Calculations on the Ti–V antisite pair in BaO8TiV2 [P-3m1, no. 164] (charge: 0) with r2SCAN meta-GGA yield a site-exchange energy for two neighboring atoms of 1.94 eV.
With r2SCAN meta-GGA, we obtain for Y and Zn on each other's sites in YZnAsO [P4/nmm] (charge: 0) a site-exchange energy for two neighboring atoms of 4.53 eV.
Calculations on Ca and Mn on each other's sites in CaMn2As2 [P-3m1] (charge: 0) with r2SCAN meta-GGA yield a site-exchange energy for two neighboring atoms of 2.43 eV.
With r2SCAN meta-GGA, we obtain for the Ir_Si + Si_Ir antisite pair in Ir4Si5 [P21/m, no. 11] (charge: 0) a site-exchange energy for two neighboring atoms of 1.74 eV.